We ran r2SCAN on Zn2Sc in P63/mmc and found that its root mean square Fermi speed is 0.29 ×10⁶ m/s, its coupling weighted logarithmic mean phonon energy is 17 meV, its coupling weighted root mean square phonon energy is 19 meV, its lambda times mean square phonon energy is 160 meV², its phonon energy below which half of lambda lies is 18 meV and its highest phonon energy is 32 meV. When SnPt5P in P4/mmm is calculated with PBEsol+SOC, the root mean square Fermi speed is 0.50 ×10⁶ m/s, the coupling weighted logarithmic mean phonon energy is 8.7 meV, the coupling weighted root mean square phonon energy is 14 meV, the lambda times mean square phonon energy is 88 meV², the phonon energy below which half of lambda lies is 8.7 meV and the highest phonon energy is 45 meV. We ran PBEsol+SOC on Ti3TaC4 in Pm-3m and found that its root mean square Fermi speed is 0.64 ×10⁶ m/s, its coupling weighted logarithmic mean phonon energy is 43 meV, its coupling weighted root mean square phonon energy is 55 meV, its lambda times mean square phonon energy is 1100 meV², its phonon energy below which half of lambda lies is 42 meV and its highest phonon energy is 100 meV.